* rhombohedral Ni2Te3 in R-3c, no. 167: DFT-r2SCAN ρλ along the worst axis 16.4 ×10⁻¹⁶ Ω m²
* monoclinic In3Sn4Te8 in C2/m, no. 12: r2SCAN+rVV10 ρλ along the worst axis 43.2 ×10⁻¹⁶ Ω m²
* monoclinic Ba8NiPd2 in C2/m, no. 12: r2SCAN+rVV10 ρλ along the worst axis 77.9 ×10⁻¹⁶ Ω m², spin polarization of the current -17 %
* hexagonal Ti2SiN in P63/mmc, no. 194: DFT-r2SCAN ρλ along the worst axis 39.4 ×10⁻¹⁶ Ω m²
* Zr4InAlC2 in P-6m2: DFT-r2SCAN ρλ along the worst axis 75.7 ×10⁻¹⁶ Ω m²
* hexagonal MnIrGa in P-62m, no. 189: DFT-r2SCAN ρλ along the worst axis 34.0 ×10⁻¹⁶ Ω m²
* hexagonal CuAl in P-6m2, no. 187: DFT-r2SCAN ρλ along the worst axis 14.2 ×10⁻¹⁶ Ω m²
* Cu5AuGa2 in I4/mmm: DFT-r2SCAN ρλ along the worst axis 8.45 ×10⁻¹⁶ Ω m²
* orthorhombic MgNi14Cu in Amm2, no. 38: DFT-r2SCAN ρλ along the worst axis 9.58 ×10⁻¹⁶ Ω m², spin polarization of the current 56 %
* orthorhombic Sr3Pd4Zn4 in Immm, no. 71: DFT-r2SCAN ρλ along the worst axis 25.4 ×10⁻¹⁶ Ω m²
* Pt9ZnSb2 in P4/mmm: DFT-r2SCAN ρλ along the worst axis 36.3 ×10⁻¹⁶ Ω m²
* monoclinic V2FeGe in P21/m, no. 11: DFT-r2SCAN ρλ along the worst axis 23.3 ×10⁻¹⁶ Ω m², spin polarization of the current 15 %
* hexagonal ZrAuZn in P63/mmc, no. 194: DFT-r2SCAN ρλ along the worst axis 24.2 ×10⁻¹⁶ Ω m²
* orthorhombic Ba3PdAs4 in Immm, no. 71: r2SCAN+rVV10 ρλ along the worst axis 395 ×10⁻¹⁶ Ω m²
* orthorhombic CaLaRu6B4 in Pmmm, no. 47: DFT-r2SCAN ρλ along the worst axis 23.9 ×10⁻¹⁶ Ω m²
* monoclinic Ba6BiSe2At3 in C2/m, no. 12: r2SCAN+rVV10 ρλ along the worst axis 39.8 ×10⁻¹⁶ Ω m²
* tetragonal RuIrCu in P4/nmm, no. 129: DFT-r2SCAN ρλ along the worst axis 12.7 ×10⁻¹⁶ Ω m²
* La3Ni4Sn2 in C2/m: DFT-r2SCAN ρλ along the worst axis 43.8 ×10⁻¹⁶ Ω m²
* orthorhombic La3Rh4In4 in Immm, no. 71: DFT-r2SCAN ρλ along the worst axis 32.7 ×10⁻¹⁶ Ω m²
* rhombohedral Sc4Ni2CuAg in R-3m, no. 166: DFT-r2SCAN ρλ along the worst axis 9.41 ×10⁻¹⁶ Ω m²
* monoclinic ZnIn8Sn2 in C2/m, no. 12: DFT-r2SCAN ρλ along the worst axis 11.2 ×10⁻¹⁶ Ω m²
* tetragonal CaIr4Ga6 in I-42m, no. 121: DFT-r2SCAN ρλ along the worst axis 28.9 ×10⁻¹⁶ Ω m²
* orthorhombic MoPd2Ge3 in Pmc21, no. 26: DFT-r2SCAN ρλ along the worst axis 45.3 ×10⁻¹⁶ Ω m²
* tetragonal CoIrGaAl in P4mm, no. 99: DFT-r2SCAN ρλ along the worst axis 21.1 ×10⁻¹⁶ Ω m², spin polarization of the current 1 %